First-principles data

Ga2Ti5N3 in R-3m by r²SCAN+DMFT at 600 K with no U on the anions, paramagnetic, from the conductivity under 0.5 eV → plasma energy of the conductivity under 0.5 eV by DMFT 3.79 eV
triclinic Ca3Fe5GaAs6 in P1, No. 1, double counting: fixed, bands: r2scan, kelvin: 600, wavelength: 5000 by r²SCAN+DMFT at 600 K with no U on the anions and a fixed double counting, paramagnetic, from the conductivity under 0.5 eV (remark: as a metal, which may be false) → plasma energy of the conductivity under 0.5 eV by DMFT 2.96 eV